crystal	space group	method	result
Ti₅Al₂Sb	I4/mcm	r2SCAN	Fermi-level density of states g(EF) in the presence of SOC 0.84 per eV per atom
BaMg₂AuGe	I4mm	r2SCAN	Fermi-level density of states g(EF) in the presence of SOC 0.39 per eV per atom
BiCrS2	P21/m	r2SCAN+rVV10	Fermi-level density of states g(EF) in the presence of SOC 0.15 per eV per atom
BaYPt₂P₂	P3̄m1	r2SCAN	Fermi-level density of states g(EF) in the presence of SOC 0.20 per eV per atom
CrNbTe₄	P2/m	r2SCAN+rVV10	Fermi-level density of states g(EF) in the presence of SOC 0.29 per eV per atom
Sr₂SnSb₂	P4/mbm	r2SCAN+rVV10	Fermi-level density of states g(EF) in the presence of SOC 0.49 per eV per atom
Lu₅Ir₄Si₁₀	P4/mbm	r2SCAN	Fermi-level density of states g(EF) in the presence of SOC 0.36 per eV per atom; binding energy per atom relative to free atoms (SOC included) 5.81 eV per atom
Mg2Au3Ga2	C2/m	r2SCAN	Fermi-level density of states g(EF) in the presence of SOC 0.25 per eV per atom
SrAgAu₂Ge	Imm2	r2SCAN	Fermi-level density of states g(EF) in the presence of SOC 0.40 per eV per atom
Mg₂Au₂Sb	P4/mbm	r2SCAN	Fermi-level density of states g(EF) in the presence of SOC 0.31 per eV per atom
Ru₂TaSn	I4/mmm	r2SCAN	Fermi-level density of states g(EF) in the presence of SOC 0.34 per eV per atom
LaYPt10	Pmmm	r2SCAN	Fermi-level density of states g(EF) in the presence of SOC 0.65 per eV per atom; binding energy per atom relative to free atoms (SOC included) 5.71 eV per atom